DFT results

Rh<sub>2</sub>Pd<sub>13</sub> intermetallic (P-1, #2)
functional: DFT-PBEsol
cell volume (15 atoms): 216.2 Å³

calcium magnesium oxide (CaMg<sub>3</sub>O<sub>8</sub>) (R-3, #148)
functional: DFT-PBEsol
unit-cell volume (hexagonal axes): 366.8 Å³
number of atoms in the cell: 36

cesium rubidium iodide (CsRbI<sub>2</sub>) (P4/mmm, #123)
functional: PET-OMAD-S (machine-learned potential)
cell volume V: 209.4 Å³
number of formula units Z: 1
volume per atom: 52.35 Å³

Al<sub>2</sub>BP<sub>3</sub> (Imm2, #44)
functional: DFT-PBEsol
unit cell volume: 205.7 Å³
number of formula units Z: 2
volume per atom: 17.14 Å³

hafnium digermanide (Cmcm, #63)
functional: DFT-r2SCAN
unit cell volume (12 atoms): 213.5 Å³
volume per atom: 17.79 Å³

La<sub>2</sub>Mg<sub>4</sub>FeCu intermetallic (Amm2, #38)
functional: DFT-r2SCAN
volume of the conventional unit cell (16 atoms): 376.2 Å³

distrontium cuprate (Immm, #71)
functional: MACE-MPA-0 (machine-learned potential)
cell volume V (Z = 2): 179.3 Å³

Hg3Se2S (Cc)
functional: r2SCAN+rVV10
unit cell volume: 667.4 Å³
number of formula units Z: 4

LiCd intermetallic (P4/mmm, #123)
functional: rSCAN
unit-cell volume: 35.91 Å³
number of formula units Z: 1

Co9Pd5 (P3m1)
functional: PET-OMat-S (machine-learned potential)
volume of the unit cell (Z = 1): 177.2 Å³

W4SiC2P (P-6m2)
functional: BEEF-vdW
conventional cell volume (8 atoms): 103.3 Å³

titanium telluride (Ti<sub>2</sub>Te) (I4/mmm, #139)
functional: PET-MAD-S 1.6 (machine-learned potential)
volume of the unit cell (6 atoms): 108.6 Å³

ScAu<sub>2</sub>Ga<sub>4</sub> intermetallic (R-3m, #166)
functional: SevenNet-0 (machine-learned potential)
remark: doubtful: it relaxed to a cell whose proportions differ from the given one's by over 8%
unit cell volume (hexagonal axes, Z = 3): 388.4 Å³

K<sub>2</sub>N<sub>2</sub>O<sub>3</sub>S<sub>3</sub> (Pm, #6)
functional: revPBE
volume of the unit cell (10 atoms): 232.6 Å³

ordered Ba<sub>0.25</sub>Sr<sub>0.75</sub>PtNi (Pmm2, #25)
functional: MACE-MPA-0 (machine-learned potential)
unit cell volume: 230.0 Å³
number of atoms in the cell: 12

BaAgBiTe3 (P21/m)
functional: DFT-r2SCAN
unit cell volume (Z = 2): 420.9 Å³
volume per atom: 35.08 Å³

calcium yttrium hafnium oxide (CaY<sub>2</sub>HfO<sub>6</sub>) (R3, #146)
functional: DFT-HSE06
unit-cell volume (hexagonal axes, 30 atoms): 416.7 Å³

beryllium zinc telluride (BeZnTe<sub>2</sub>) (R3m, #160)
functional: MACE-MPA-0 (machine-learned potential)
unit cell volume (hexagonal axes, Z = 3): 315.1 Å³

calcium gallium arsenide (Ca<sub>5</sub>Ga<sub>2</sub>As<sub>6</sub>) (Pbam, #55)
functional: DFT-r2SCAN
unit cell volume: 621.1 Å³
number of formula units Z: 2

Ta5NbCN2 (Cm)
functional: DFT-r2SCAN
conventional cell volume (18 atoms): 242.5 Å³
volume per atom: 13.47 Å³

ordered K<sub>0.75</sub>Rb<sub>0.25</sub>F (Cmmm, #65)
functional: PET-MAD-S 1.6+D3(BJ) (machine-learned potential)
unit cell volume (16 atoms): 309.4 Å³

Al2GeSe (I-42d)
functional: optB88-vdW
unit cell volume: 398.8 Å³
number of formula units Z: 4

lead zinc sulfide (PbZn<sub>3</sub>S<sub>4</sub>) (I-42m, #121)
functional: DFT-r2SCAN
unit cell volume (16 atoms): 364.8 Å³

defect chalcopyrite mercury gallium telluride
functional: r2SCAN+rVV10
unit cell volume (Z = 2): 445.5 Å³

LiErNiSn intermetallic (F-43m, #216)
functional: DFT-PBEsol
unit cell volume: 269.6 Å³
number of formula units Z: 4

tin silicide (SnSi<sub>2</sub>) (P3m1, #156)
functional: DFT-PBE
unit cell volume: 300.5 Å³
number of formula units Z: 4
volume per atom: 25.04 Å³

LiZn2AlTe4 (I-42m)
functional: r2SCAN+rVV10
unit-cell volume (16 atoms): 459.2 Å³

Ca<sub>3</sub>Sn intermetallic (P6<sub>3</sub>/m, #176)
functional: DFT-r2SCAN
volume of the conventional unit cell (8 atoms): 253.1 Å³
volume per atom: 31.64 Å³

RbCs<sub>4</sub>F<sub>3</sub>Br<sub>2</sub> (P4/mmm, #123)
functional: PET-MAD-S 1.6+D3(BJ) (machine-learned potential)
unit cell volume: 286.2 Å³
number of formula units Z: 1

WIr<sub>2</sub> intermetallic (C2/m, #12)
functional: DFT-PBEsol
unit cell volume (12 atoms): 174.0 Å³

HgPb3S4 (P-43m)
functional: DFT-HSE06
volume of the unit cell: 266.4 Å³
number of formula units Z: 1

Ru<sub>2</sub>IrNi intermetallic (P-6m2, #187)
functional: PET-OMAD-S (machine-learned potential)
unit-cell volume (4 atoms): 51.67 Å³